[HSE06 hybrid DFT] C11H11N3O [P-1]: calculated least direct gap = 4.64 eV, calculated band gap with spin-orbit coupling = 4.56 eV
[r2SCAN meta-GGA] MgCu2GeTe3Se [Cm] (remark: doubtful): mean electron mass = 0.30 electron masses
[r²SCAN with HSE06 band edges] LiBO2 [I-42d], Mg on Li's site, in the growth that favours it most (remark: further charges may be stable): formation energy with Fermi level at valence band top (charge +1) = -3.42 eV, formation energy with Fermi level at valence band top (charge -1) = 14.95 eV
[r2SCAN meta-GGA] LaIrPO [P4/nmm]: elastic constant (C11) = 255 GPa, elastic constant (C12) = 105 GPa, elastic constant (C13) = 74.2 GPa, elastic constant (C33) = 148 GPa, elastic constant (C44) = 47.6 GPa, elastic constant (C66) = 108 GPa